Simulation summary

- Ca3TaO6 in R-3: r2SCAN plasma energy ħω_p 0.89 eV, Fermi velocity vF (rms) 0.72 ×10⁵ m/s, ρ0 × λ 46.2 ×10⁻¹⁶ Ω m², plasma frequency along the direction where it is lowest 0.78 eV, maximum plasma frequency 0.95 eV, ρ × λ (best axis) 41.8 ×10⁻¹⁶ Ω m²
- palladium diselenide in P21/c, biaxially strained by +1% in the (001) plane: LDA elastic strain energy 4.836 meV per atom, mean in-plane normal stress in the tension-positive convention 0.098 GPa
- Ir4NiMn3 in Pmmm: r2SCAN real part of the dielectric constant at a wavelength of 633 nm 5.2, Im(ε) at 633 nm 39
- YMg4Pd2 in P42/mnm: r2SCAN average Bader charge of Y 1.67 e, average Bader charge of Mg 1.38 e, average Bader charge of Pd -3.60 e
- Ni2LaAs2 in I4/mmm: HSEsol lowest zone-center optical phonon frequency (negative if imaginary) 47.67 cm⁻¹
- Ir5MgSc4 in P4/mmm: r2SCAN average volume of scandium atoms by Bader partitioning 9.3 Å^3, average volume of magnesium atoms by Bader partitioning 5.0 Å^3, average volume of iridium atoms by Bader partitioning 23.9 Å^3
- ZnCs2H4 in Pnma: r2SCAN E(VB) − E(VB−1) 0.00 eV
- AgSb3O6 in P2/m: MACE-MPA-0 (machine-learned potential) lowest zone-center optical phonon frequency (negative if imaginary) -189.1 cm⁻¹